DFT results

tetragonal Sr$_4$CuZnW$_2$O$_{12}$ [#83] by r2SCAN -> magnetic moment 0.00 μB per formula unit
C40 tantalum disilicide [#181] by LDA -> magnetic moment 0.00 μB per formula unit
rhombohedral BiGeTeSeI [#160] by r²SCAN+D4 -> magnetic moment 0.00 μB per formula unit
Ga2IrNb3O12 [P21/c] by r2SCAN -> magnetic moment 0.00 μB per formula unit
CrI2 [C2/m] by r²SCAN+U+rVV10 -> magnetic moment 0.00 μB per formula unit
Ti11Rh9Pt4 [Cmmm] by r2SCAN -> magnetic moment 1.33 μB per formula unit
tetragonal CsNa$_2$SbSe$_4$ [#121] by r²SCAN+rVV10 -> magnetic moment 0.00 μB per formula unit
monoclinic Ba$_2$ZnO$_2$I$_2$ [#12] by r2SCAN -> magnetic moment 0.00 μB per formula unit
trigonal Co$_3$Ni$_4$Ga$_5$ intermetallic [#156] by r2SCAN -> magnetic moment 0.00 μB per formula unit
hexagonal ThMgCu intermetallic [#189] by r2SCAN -> magnetic moment 0.00 μB per formula unit
CeAgGe [P63mc] by PBEsol (remark: other calculations of this phase find no net moment) -> magnetic moment 0.98 μB per formula unit
cubic In$_2$SiCl$_6$ [#225] by r²SCAN+rVV10 -> magnetic moment 0.00 μB per formula unit
orthorhombic chromium(II) orthosilicate (Cr$_2$SiO$_4$) [#70] by r²SCANh (remark: in its own antiferromagnetic order) -> magnetic moment 0.00 μB per formula unit
BaCoSiO4 [P63] by HSEsol (remark: the magnetic order is undecided) -> magnetic moment 0.00 μB per formula unit
tetragonal MnRu$_6$Al intermetallic [#123] by revPBE (remark: another spin order may be lower) -> magnetic moment 0.70 μB per formula unit
Zn4TeSe2S [R3m] by HSE06 -> magnetic moment 0.00 μB per formula unit
PdSeS [P21/c] by r²SCAN+rVV10 -> magnetic moment 0.00 μB per formula unit
HfMnIr [Imma] by MVS -> magnetic moment 0.00 μB per formula unit
hexagonal Lu$_6$MnGe$_2$ (lutetium manganese germanide) [#189] by r2SCAN -> magnetic moment 0.21 μB per formula unit
ThCr2Si2-type TlCo$_2$S$_2$ [#139] by r2SCAN -> magnetic moment 0.00 μB per formula unit
perovskite TlCrO$_3$ by r²SCAN+U -> magnetic moment 0.00 μB per formula unit
trigonal LiYS$_2$ (lithium yttrium sulfide) [#164] by r²SCAN+rVV10 -> magnetic moment 0.00 μB per formula unit
GeTa2Te6 [P-1] by r²SCAN+rVV10 -> magnetic moment 0.00 μB per formula unit
tetragonal Fe$_2$Co$_5$Zn intermetallic [#139] by HSE06 (remark: another spin order may be lower) -> magnetic moment 14.97 μB per formula unit